| Formula | Space group | System | Method | Result |
|---|---|---|---|---|
| trigonal AlN2Sc | P3m1 | -3% biaxial strain parallel to (0001) | GGA-PBEsol | bulk modulus 185 GPa |
| (11-20)-oriented CuPt-ordered AsGa2Sb surface | - | 8.5 Å thick layer | MACE-MPA-0 (machine-learned potential) | surface energy 0.44 J/m2 |
| B20 PtAl | P213 | at 2.5 GPa | PET-OMAD-S (machine-learned potential) | shear modulus (Hill average) 74.97 GPa; Young's modulus (Hill average) 199.4 GPa; elastic constant C11 305.1 GPa; elastic constant C12 141.0 GPa; elastic constant C44 70.59 GPa; Poisson's ratio (Hill average) 0.330 |
| rhombohedral Ge5Li2Mn13 | R3m | - | GGA-PBE | volume 12.1 Å³/atom |